[r2SCAN meta-GGA] MnPt5Zn4 (P4/mmm): total magnetic moment per formula unit = 0.00 μB
[r2SCAN+rVV10] Na5RhTi2Se8 (C2/m): total magnetic moment per formula unit = 0.00 μB
[r2SCAN meta-GGA] NaCuFe2Se3S (Cm, no. 8): total magnetic moment per formula unit = 0.00 μB
[r2SCAN meta-GGA] Ag2InTe3 (Cc): total magnetic moment per formula unit = 0.00 μB
[DFT-LDA] Hg4CdSe5 (I-4m2): total magnetic moment per formula unit = 0.00 μB
[r2SCAN meta-GGA] Ag-Cd compound AgCd (Pm-3m, no. 221): total magnetic moment per formula unit = 0.00 μB
[r2SCAN+U] indium vanadium oxide (InV3O8) (P1, no. 1): total magnetic moment per formula unit = 2.00 μB
[r2SCAN+rVV10] Ag2Zn3SiAs4 (Pmma, no. 51): total magnetic moment per formula unit = 0.00 μB
[r2SCAN meta-GGA] Sc5Co2In4 (Pbam): total magnetic moment per formula unit = 0.00 μB
[PBEsol+SOC] sodium indium titanium chloride (NaIn2TiCl6) (R-3, no. 148) (remark: another spin order may be lower): total magnetic moment per formula unit = 1.0 μB
[DFT (PBE)] stannite-type Cu2MnSnS4 (remark: other calculations of this phase find no net moment): total magnetic moment per formula unit = 4.82 μB
[r2SCAN meta-GGA] mercury iron selenide (Hg3FeSe4) (R3m, no. 160): total magnetic moment per formula unit = 0.00 μB
[r2SCAN+rVV10] Hf3O2S4 (Pnnm, no. 58): total magnetic moment per formula unit = 0.00 μB
[r2SCAN meta-GGA] lead titanium technetium oxide (Pb2TiTcO6) (Pma2, no. 28): total magnetic moment per formula unit = 0.00 μB
[DFT (PBE)] Ni2H (R-3m): total magnetic moment per formula unit = 0.42 μB
[MS0] FeTa2O6 (C2/m) (remark: another spin order may be lower): total magnetic moment per formula unit = 4.00 μB
[r2SCAN+rVV10] Cs2SbCl4F2 (P-1): total magnetic moment per formula unit = 0.00 μB
[r2SCAN meta-GGA] cobalt telluride (CoTe) (P-3m1, no. 164): total magnetic moment per formula unit = 0.3 μB
[r2SCAN+U] Cu2OF2 (Fddd, no. 70): total magnetic moment per formula unit = 0.00 μB
[DFT (PBEsol)] cobalt hafnium fluoride (CoHfF6) (R-3, no. 148) (remark: other calculations of this phase find no net moment): total magnetic moment per formula unit = 3.00 μB
[DFT (PBEsol)] lead zirconium ruthenium oxide (Pb2ZrRuO6) (P4/mmm, no. 123) (remark: another spin order may be lower): total magnetic moment per formula unit = 1.27 μB
[r2SCAN+U+rVV10] titanium tin oxide (Ti3SnO8) (P2, no. 3): total magnetic moment per formula unit = 0.00 μB
[r2SCAN meta-GGA] lanthanum rhodium silicide (LaRh2Si2) (I4/mmm, no. 139): total magnetic moment per formula unit = 0.00 μB
[r2SCAN+rVV10] Si3BP5 (C2/m, no. 12): total magnetic moment per formula unit = 0.00 μB
[DFT (PBE)] Mn-Co-Ni compound Mn3CoNi4 (Cmmm, no. 65) (remark: doubtful; another spin order may be lower): total magnetic moment per formula unit = 14.70 μB
[r2SCAN meta-GGA] BaRu2P2 (I4/mmm): total magnetic moment per formula unit = 0.00 μB
[MGGAC] Sc-Hf-Cu compound Sc3HfCu2 (P4mm, no. 99): total magnetic moment per formula unit = 1.37 μB
[HSE03] alpha-FePO4 (P3121) (remark: not the ground state): total magnetic moment per formula unit = 5.00 μB
[r2SCAN meta-GGA] barium yttrium zinc selenide (BaY3Zn4Se2) (R-3m, no. 166): total magnetic moment per formula unit = 0.00 μB
[r2SCAN+rVV10] gudmundite (FeSbS): total magnetic moment per formula unit = 0.00 μB
[DFT (PBE)] LaHBr2 (P6_3/mmc, no. 194): total magnetic moment per formula unit = 0.00 μB
[DFT (PBEsol)] barium strontium cobalt oxide (BaSr2Co3O6) (C2, no. 5) (remark: another spin order may be lower): total magnetic moment per formula unit = 9.0 μB